At the DFT (r2SCAN) level, SrBaB$_{2}$O$_{5}$ (space group P2$_{1}$/c) shows an E$_{hull}$ of 0.0 meV/atom, a cohesive energy per atom of 6.39 eV atom⁻¹ and a crystal density of 4.09 g/cm^3.

According to DFT-PBEsol, WTaCr$_{2}$N$_{4}$ (space group P3m1) (remark: doubtful: the average over energy may be far from the value at the Fermi level itself, and can even change the other way) has a near-Fermi-level density of states (DOS, window half-width ≈ 0.2 eV) of 0.450 states/eV per atom.

According to DFT-PBEsol, Pb$_{3}$BaO$_{4}$ (space group I4mm) (remark: doubtful: it relaxed to a cell whose proportions differ from the given one's by over 8%) has a static dielectric constant ε$_{0}$ of 18.

At the DFT (r2SCAN) level, GaZnAuMg (space group R3m) shows an Au 5d contribution to N(E$_{F}$) in states per eV per Au atom of 0.062, a Zn 3d contribution to N(E$_{F}$) in states per eV per Zn atom of 0.007, a Ga 4s contribution to N(E$_{F}$) in states per eV per Ga atom of 0.052 and a Ga 4p contribution to N(E$_{F}$) in states per eV per Ga atom of 0.40.

At the r2SCAN+rVV10 level, panichiite (N$_{2}$H$_{8}$SnCl$_{6}$) shows a V$_{zz}$ at the N nucleus of 0.00 ×10²¹ V/m², a V$_{zz}$ at the H nucleus of 3.19 ×10²¹ V/m², a quadrupole asymmetry parameter for hydrogen of 0.00, an absolute value of eQV_zz/h at the hydrogen nucleus of 0.220 MHz, a highest-frequency H NQR line of 0.165 MHz and a V$_{zz}$ at the Sn nucleus of 0.00 ×10²¹ V/m².

According to DFT (r2SCAN), Zr$_{2}$HfN$_{3}$ (space group Immm) has an average net Bader charge per Hf atom of 2.12 e, an average net Bader charge per Zr atom of 1.93 e and an average net Bader charge per N atom of -1.99 e.

According to DFT (r2SCAN), CoFeZr$_{4}$P$_{2}$ (space group Pm) has a formation energy per atom of -0.9 eV atom⁻¹.

According to hybrid DFT (HSE06), ScPdBaSe$_{3}$ (space group P2$_{1}$/m) has a theoretical E$_{g}$ of 0.0 eV.